DFT results

DFT (LDA) gives TlInSe₂O₆F₂ (Pm) a volume of the unit cell (Z = 1) of 180.8 Å³.

DFT (r2SCAN) predicts that Y₂S₂Te (P3̄m1) has a unit-cell volume of 133.1 Å³ and a number of atoms in the cell of 5.

DFT (r2SCAN) gives YScMg₁₄ (F4̄3m) a unit-cell volume of 6036 Å³ and a number of atoms in the cell of 256.

rigid-ion Morse (force field) predicts that SrSc₂ZrO₆ (Pmc2₁) has a cell volume (Z = 2) of 244.9 Å³.

DFT (r2SCAN) gives Pd₂ZnAl (I4/mmm) a volume of the unit cell (Z = 4) of 225.0 Å³.

rev-vdW-DF2 predicts that WO₂ (R3m) has a unit-cell volume (hexagonal axes) of 102.1 Å³, a number of formula units Z of 3 and a volume per atom of 11.35 Å³.

DFT (r2SCAN) predicts that CaTc₄P₂ (Cmmm) has a unit cell volume of 220.6 Å³, a number of formula units Z of 2 and a volume per atom of 15.76 Å³.

PET-OMat-S+D3(BJ) (machine-learned potential) gives LaBiAl₂O₆ (P4₂/mcm) a volume of the unit cell (Z = 2) of 216.5 Å³.

SevenNet-l3i5 (machine-learned potential) predicts that Ti₃Ag₃Co₂ (R3̄m) has a unit cell volume (hexagonal axes, Z = 3) of 376.4 Å³.

DFT (LDA) gives zinc-blende CdSe a cell volume V (Z = 4) of 221.9 Å³ and a volume per atom of 27.74 Å³.

DFT (r2SCAN) predicts that VP₄ (C2/c) has a volume of the unit cell of 331.2 Å³, a number of atoms in the cell of 20 and a volume per atom of 16.56 Å³.

r2SCAN+U gives Li₂FeSiO₄ (I4̄2m) a conventional cell volume (16 atoms) of 164.5 Å³.